First-principles data

Calculations on NbMoS4 in Pm with r2SCAN+rVV10 yield a DOS effective mass m*_DOS (holes) of 4.7 m₀, an effective DOS Nv (T = 300 K) of 2.6e+20 cm^-3 and a ΔE to next VB (same spin) of 0.07 eV. With r²SCAN, we obtain for a (110)-oriented surface of cubic ordered GaSb0.125As0.875 in F-43m (Ga4SbAs3 termination above Ga4As4, from the bulk band edges) an E_vac − E_CBM of 4.4 eV. With B3PW91, we obtain for monoclinic BaAg2TiF8 in P2/m ((100) biaxial strain, ε = +0.75%) a theoretical direct band gap of 4.029 eV. With r²SCAN, we obtain for tetragonal La2Pd4Pt2P in I4/mmm a worst-axis ρ0λ of 43.2 ×10⁻¹⁶ Ω m².